{"compound": "tetragonal KNaEuNbO5", "space_group": "P4/nmm", "system": "(100)-oriented surface, 2 O termination above KNaEuNbO, from the bulk band edges", "method": "HSE06", "surface electron affinity [eV]": 1.8}
{"compound": "monoclinic ZnB3O4(OH)3", "space_group": "P2_1/c", "system": "(011)-oriented surface, H (out of ZnH) termination above a half layer of H, O, Zn (out of ZnH) and BO2H, from the bulk band edges", "method": "r2SCAN", "surface electron affinity [eV]": 1.5}
{"compound": "BaSc4Si5O17", "space_group": "P21/m", "system": "(001) surface, ending in 2 O over Ba (out of BaO2), 2 O, 2 Si, Sc2O2, 2 O, 2 O (out of BaO2) and Si, from the bulk band edges", "method": "r2SCAN", "surface electron affinity [eV]": 2.4}
{"compound": "rhombohedral lanthanum nickel manganite", "system": "(11-20)-oriented surface, O termination above O and O, from the bulk band edges", "method": "r²SCAN+U", "surface electron affinity [eV]": 4.2}
{"compound": "CoSbS", "space_group": "Pbca", "system": "(100) surface, ending in SbS over Co, from the bulk band edges", "method": "r2SCAN", "surface electron affinity [eV]": 4.4}
{"compound": "orthorhombic Ba4B2ON4", "space_group": "Cmce", "system": "(310)-oriented surface, N termination above Ba, from the bulk band edges", "method": "HSE06", "surface electron affinity [eV]": -1.0}
{"compound": "mawsonite Cu6Fe2SnS8", "system": "(100)-oriented surface, CuSnS2 termination above Cu2S2, from the bulk band edges", "method": "HSE06", "surface electron affinity [eV]": 4.6}
{"compound": "wurtzite-derived Zn3WN4", "system": "(001)-oriented surface, N termination above Zn3W, from the bulk band edges", "method": "HSE06", "surface electron affinity [eV]": 4.4}
{"compound": "tetragonal MgCdZn2Se4", "space_group": "I-42m", "system": "(102)-oriented surface, MgCdZn2Se4 termination above MgCdZn2Se4, from the bulk band edges", "method": "r²SCAN+rVV10", "surface electron affinity [eV]": 4.2}
{"compound": "triclinic Bi4O7", "space_group": "P-1", "system": "(110)-oriented surface, Bi termination above O, from the bulk band edges", "method": "HSE06", "surface electron affinity [eV]": 3.4}
{"compound": "Nd3RuO7", "space_group": "Amm2", "system": "(100) surface, ending in 2 O over NdRu, from the bulk band edges", "method": "r2SCAN", "remark": "4f levels left out", "surface electron affinity [eV]": 4.2}
{"compound": "Ca2SiO4", "space_group": "P21/c", "system": "(011) surface, ending in CaO over Ca, from the bulk band edges", "method": "HSE06", "surface electron affinity [eV]": -0.1}
{"compound": "monoclinic Sn4SeTe3", "space_group": "P2/c", "system": "(110)-oriented surface, 11.1 Å thick layer", "method": "PBEsol", "surface electron affinity [eV]": 3.8}
{"compound": "orthorhombic barium magnesium fluoride", "space_group": "Cmcm", "system": "(100)-oriented surface, BaMgF4 termination above BaMgF4, from the bulk band edges", "method": "r2SCAN", "surface electron affinity [eV]": -0.9}
{"compound": "In3AsSe2S", "space_group": "Pmn21", "system": "(010) surface, ending in In over Se, from the bulk band edges", "method": "HSE06", "surface electron affinity [eV]": 5.3}
{"compound": "tetragonal Mg2ZnMoN4", "space_group": "I-42m", "system": "(112)-oriented surface, 3 N termination above Mg2ZnMo, from the bulk band edges", "method": "HSE06", "surface electron affinity [eV]": 4.2}
{"compound": "monoclinic lithium manganate", "space_group": "C2/m", "system": "(100)-oriented surface, Li termination above 2 O, from the bulk band edges", "method": "HSE06", "surface electron affinity [eV]": 3.6}
{"compound": "Ca2MnBr6", "system": "Te-on-Br substitution (next to 2 Ca and 1 Mn) in a sheet, 1 of 18 replaced", "method": "HSE06", "remark": "doubtful", "electron affinity [eV]": 5.5}
{"compound": "BeCdSi2As4", "space_group": "I-4", "system": "(110) surface, ending in As over BeSi, from the bulk band edges", "method": "r2SCAN", "surface electron affinity [eV]": 4.0}
{"compound": "monoclinic C14H14MnN10", "space_group": "P2_1/c", "system": "(100)-oriented surface, N termination above N, N (out of HN) and Mn, from the bulk band edges", "method": "r²SCAN+rVV10", "surface electron affinity [eV]": 5.3}
{"compound": "orthorhombic silver aluminium sulfide", "space_group": "Pna2_1", "system": "(010)-oriented surface, 11.8 Å thick layer", "method": "r2SCAN", "surface electron affinity [eV]": 3.7}
{"compound": "orthorhombic YCuS2", "space_group": "Pnma", "system": "(100)-oriented surface, CuS termination above Y, from the bulk band edges", "method": "r2SCAN", "surface electron affinity [eV]": 4.2}
{"compound": "monoclinic YSc2N3", "space_group": "P2_1/m", "system": "(100)-oriented surface, 5.6 Å thick layer", "method": "HISS", "surface electron affinity [eV]": 2.6}
{"compound": "orthorhombic yttrium tantalate", "space_group": "Pmn2_1", "system": "(110)-oriented surface, 9.7 Å thick layer", "method": "HSE06", "remark": "doubtful: the cells may differ in a second way, such as a distortion that only some of them made, so their differences needn't come from the stated change", "surface electron affinity [eV]": 2.0}
{"compound": "monoclinic MgB2S4O16", "space_group": "C2/c", "system": "(20-1)-oriented surface, 2 O termination above O, from the bulk band edges", "method": "HSE06", "surface electron affinity [eV]": 2.5}
{"compound": "tetragonal Mg2AgGaSe4", "space_group": "I-42m", "system": "(100)-oriented surface, 8.9 Å thick layer", "method": "mBEEF", "surface electron affinity [eV]": 4.8}
{"compound": "triclinic BaSbSe2F", "space_group": "P-1", "system": "(011)-oriented surface, Ba termination above Se, from the bulk band edges", "method": "HSE06", "surface electron affinity [eV]": 3.4}
{"compound": "rhombohedral MgAl2Se4", "space_group": "R-3m", "system": "two-dimensional (2D) nanosheet, 1 ML", "method": "HLE17", "surface electron affinity [eV]": 4.4}
{"compound": "Li3Sr2NbN4", "space_group": "Pnnm", "system": "(011) surface, ending in Li over Li and N, from the bulk band edges", "method": "HSE06", "surface electron affinity [eV]": 0.2}
{"compound": "monoclinic La3BiO3", "space_group": "C2/m", "system": "(10-2)-oriented surface, 2 O termination above O, from the bulk band edges", "method": "HSE06", "surface electron affinity [eV]": 2.0}
{"compound": "tetragonal Ba9Ge4O", "space_group": "I4/m", "system": "(001)-oriented surface, Ba9Ge4O termination above Ba9Ge4O, from the bulk band edges", "method": "r2SCAN", "surface electron affinity [eV]": 2.2}
{"compound": "tetragonal Cu2InGaSe4", "space_group": "I-42m", "system": "(103)-oriented surface, a half layer of Cu termination above Se, from the bulk band edges", "method": "r2SCAN", "surface electron affinity [eV]": 4.8}